Simulation summary

## Ca4ScTa3N8 (R-3m)
r2SCAN results
⟨V_Bader⟩(Ca): 11.3 Å3
⟨V_Bader⟩(Sc): 8.6 Å3
⟨V_Bader⟩(Ta): 10.6 Å3
⟨V_Bader⟩(N): 13.7 Å3

## La2SnAs4 (P-4m2)
r2SCAN+rVV10 results
⟨V_Bader⟩(La): 22.0 Å3
⟨V_Bader⟩(Sn): 27.7 Å3
⟨V_Bader⟩(As): 27.7 Å3

## ZrTiSb (P4/nmm)
r2SCAN results
⟨V_Bader⟩(Zr): 17.5 Å3
⟨V_Bader⟩(Ti): 13.9 Å3
⟨V_Bader⟩(Sb): 30.4 Å3

## Cu6InGe (Pmm2)
r2SCAN results
⟨V_Bader⟩(Cu): 12.2 Å3
⟨V_Bader⟩(In): 16.1 Å3
⟨V_Bader⟩(Ge): 15.3 Å3

## Ca2InSn2 (P4/mbm)
r2SCAN results
⟨V_Bader⟩(Ca): 15.8 Å3
⟨V_Bader⟩(In): 35.3 Å3
⟨V_Bader⟩(Sn): 38.2 Å3

## Zr3TaZn8 (R3m)
r2SCAN results
⟨V_Bader⟩(Zr): 16.2 Å3
⟨V_Bader⟩(Ta): 19.7 Å3
⟨V_Bader⟩(Zn): 15.5 Å3

## C5H16ClN2O4PPd (P-1)
r2SCAN+rVV10 results
⟨V_Bader⟩(Cl): 29.5 Å3

## Ca2CuAu7 (P-4m2)
r2SCAN results
⟨V_Bader⟩(Ca): 13.6 Å3
⟨V_Bader⟩(Cu): 13.8 Å3
⟨V_Bader⟩(Au): 23.4 Å3

## BaPrCuTe3 (Cmcm)
r2SCAN+rVV10 results
⟨V_Bader⟩(Ba): 28.5 Å3
⟨V_Bader⟩(Pr): 21.4 Å3
⟨V_Bader⟩(Cu): 16.9 Å3
⟨V_Bader⟩(Te): 42.8 Å3

## C13H13ClN4O6 (P-1)
r2SCAN+rVV10 results
⟨V_Bader⟩(C): 9.4 Å3
⟨V_Bader⟩(H): 5.3 Å3
⟨V_Bader⟩(O): 15.8 Å3
⟨V_Bader⟩(N): 13.1 Å3
⟨V_Bader⟩(Cl): 5.5 Å3

## BaRhF6 (R-3m)
r2SCAN results
⟨V_Bader⟩(Ba): 22.9 Å3
⟨V_Bader⟩(Rh): 10.5 Å3
⟨V_Bader⟩(F): 13.8 Å3

## Y2ZrInN (P4/mmm)
r2SCAN results
⟨V_Bader⟩(Y): 16.4 Å3
⟨V_Bader⟩(Zr): 19.8 Å3
⟨V_Bader⟩(In): 37.4 Å3
⟨V_Bader⟩(N): 14.7 Å3

## Y3RhIr2Zn2Sn (Amm2)
r2SCAN results
⟨V_Bader⟩(Y): 14.8 Å3
⟨V_Bader⟩(Rh): 22.4 Å3
⟨V_Bader⟩(Ir): 27.9 Å3
⟨V_Bader⟩(Zn): 16.6 Å3
⟨V_Bader⟩(Sn): 21.3 Å3

## Zr2Ti4Cu3N3 (C2/c)
r2SCAN results
⟨V_Bader⟩(Zr): 14.6 Å3
⟨V_Bader⟩(Ti): 9.5 Å3
⟨V_Bader⟩(Cu): 18.1 Å3
⟨V_Bader⟩(N): 11.3 Å3

## La4ZnAl3 (R-3m)
r2SCAN results
⟨V_Bader⟩(La): 25.6 Å3
⟨V_Bader⟩(Zn): 26.0 Å3
⟨V_Bader⟩(Al): 30.7 Å3

## Cs2SiTe2Se (C2/m)
r2SCAN+rVV10 results
⟨V_Bader⟩(Cs): 41.3 Å3
⟨V_Bader⟩(Si): 13.3 Å3
⟨V_Bader⟩(Te): 56.2 Å3
⟨V_Bader⟩(Se): 40.8 Å3